Simulation summary

When HfTiN2 (C2/m) is calculated with MACE-MPA-0 (machine-learned potential), the unit cell volume is 172.0 Å³ and the number of atoms in the cell is 16.
We ran r²SCAN-L on TiZrCu (I4mm) and found that its unit cell volume (6 atoms) is 104.0 Å³.